crystal	symmetry	theory	on-site magnetic moment m_Np [μB]	on-site magnetic moment m_Ti [μB]
TiNp$_{3}$Tl$_{3}$S$_{8}$	R-3m, rhombohedral	r2SCAN+rVV10	3.50	0.42